Computed values

Sn2C3Si3 (Cm) / r2SCAN meta-GGA / unit cell volume: 245.4 Å³ / number of formula units Z: 2 / volume per atom: 15.34 Å³
A15 Nb3Sb / r2SCAN meta-GGA / conventional cell volume: 147.4 Å³ / number of formula units Z: 2
TiSiO4 (P63mc, hexagonal) / DFT (PBEsol) / unit cell volume (Z = 2): 246.4 Å³ / volume per atom: 20.54 Å³
MgGa2Sb2Te (P63/mmc, hexagonal) / rev-vdW-DF2 / volume of the unit cell (Z = 2): 370.8 Å³ / volume per atom: 30.90 Å³